First-principles data

* rhombohedral AuCN [R3m]: PBEsol+D3(BJ) (remark: doubtful: it relaxed to a cell whose proportions differ from the given one's by over 8%) unit cell volume (hexagonal axes, Z = 3) 152.9 Å³
* Pb4SSe2Te [F222]: r2SCAN meta-GGA unit cell volume 968.9 Å³, number of formula units Z 4
* rhombohedral AgLaNCl [R3m]: DFT-LDA unit cell volume (hexagonal axes, 12 atoms) 230.5 Å³
* orthorhombic YZn4 [Cmcm]: r2SCAN meta-GGA unit cell volume (Z = 4) 353.2 Å³